{"formula": "orthorhombic MoRh₅", "sg": "Cmmm, #65", "xc": "r2SCAN meta-GGA", "lightness in the CIE L*a*b* color space": 89, "color coordinate a*": 0.00, "colour coordinate b*": 2, "CIELAB chroma": 2}
{"formula": "Ta₅B₆/GaSb (110) interface", "xc": "r²SCAN with HSE06 band edges", "remark": "this method failed its lab check", "electron Schottky barrier [eV]": 0.14, "hole Schottky barrier [eV]": 0.40}
{"formula": "orthorhombic K₄P₃", "sg": "Cmcm, #63", "case": "mobile holes (h⁺)", "xc": "r²SCAN with spin–orbit coupling", "remark": "The undoped crystal's own electrons and holes change the coefficient by 10 μV/K or more up to 10²¹ per cm³ at 300 K, up to 10²¹ at 600 K and up to 10²¹ at 900 K, and the second set's often at heavier doping and lower temperature too. Those values, of which some even have their sign reversed, hang on the overlap, and on giving electrons and holes the same relaxation time. r2SCAN can close a real gap. HSE06 gives these bands no gap", "S at carrier concentration 1e+18 cm⁻³ and T = 900 K [μV K⁻¹]": 3, "S at carrier concentration 1e+19 cm⁻³ and T = 900 K [μV K⁻¹]": 3}
{"formula": "monoclinic Li₂MgRh₂O₆", "sg": "C2/m, #12", "xc": "r2SCAN meta-GGA", "volume per atom [Å³ per atom]": 10}
{"formula": "amorphous Ti43Zr30Si27", "xc": "r2SCAN meta-GGA", "remark": "a learned potential made the glass", "constant-volume specific heat (harmonic approximation, 500 K) [J/g·K]": 0.434, "constant-volume specific heat (harmonic approximation, 600 K) [J/g·K]": 0.438}
{"formula": "IrIBr6", "sg": "C2/m", "xc": "r²SCAN+rVV10", "electronic density of states N(EF) with SO coupling [per eV per atom]": 0.67}
{"formula": "orthorhombic Zr₂ZnAl", "sg": "Pmmm, #47", "xc": "DFT (PBEsol)", "lowest optical phonon frequency at Γ (imaginary shown as negative) [cm^-1]": 123.2}
{"formula": "tetragonal NaHgSbO₄", "sg": "I4̄, #82", "xc": "HSE12s", "remark": "doubtful: it relaxed to a cell whose proportions differ from the given one's by over 8%", "elastic stiffness c44 [GPa]": 11.71}
{"formula": "tetragonal SmCuGa₃", "sg": "I4mm, #107", "xc": "r2SCAN meta-GGA", "R(450 nm) [%]": 58, "R(550 nm) [%]": 61, "R(633 nm) [%]": 59, "R(650 nm) [%]": 57}
{"formula": "triclinic C₁₈H₁₀N₂O", "sg": "P1̄, #2", "xc": "r²SCAN+rVV10", "Vzz(O) [×10²¹ V/m²]": 15.1, "(Vxx − Vyy)/Vzz at the O site": 0.18, "magnitude of CQ(O) [MHz]": 9.36, "highest pure quadrupole resonance frequency of oxygen [MHz]": 2.79}
{"formula": "hexagonal Ba₂FeNbO₆", "sg": "P6₃/mmc, #194", "xc": "r²SCAN+U", "energy offset ΔE to the next same-spin valence band [eV]": 0.00}
{"formula": "rhombohedral Ba₂NiPt₆Si", "sg": "R3̄m, #166", "xc": "r2SCAN meta-GGA", "⟨q_Bader⟩(Ba) [e]": 1.36, "⟨q_Bader⟩(Ni) [e]": 0.11, "⟨q_Bader⟩(Pt) [e]": -0.69, "⟨q_Bader⟩(Si) [e]": 1.30}
{"formula": "orthorhombic Fe₇Co₁₁", "sg": "Cmmm, #65", "case": "(010) face", "xc": "r2SCAN meta-GGA", "oxygen adsorption energy calculated with the r²SCAN functional [eV]": -0.44}
{"formula": "orthorhombic La₃AlO₆", "sg": "Cmc2₁, #36", "xc": "r2SCAN meta-GGA", "electron effective mass along [100] [mₑ]": 1.6, "electron effective mass along [010] [mₑ]": 4.1, "electron effective mass along the c axis [mₑ]": 4.9}
{"formula": "trigonal BaYAu₂Sb₂", "sg": "P3̄m1, #164", "xc": "r²SCAN+rVV10", "number of electrons in occupied 5p states per Ba atom": 6.0, "normalized first moment of the occupied Ba 5p projected density of states about EF [eV]": -14.41, "number of electrons in occupied 4d states per Y atom": 2.2, "normalized first moment of the occupied Y 4d projected density of states about EF [eV]": -2.94, "number of electrons in occupied 5d states per Au atom": 9.7, "normalized first moment of the occupied Au 5d projected density of states about EF [eV]": -5.44}
{"formula": "orthorhombic AlBN₂", "sg": "Pna2₁, #33", "case": "(210) face", "xc": "r2SCAN meta-GGA", "γ_surf [J/m2]": 1.7}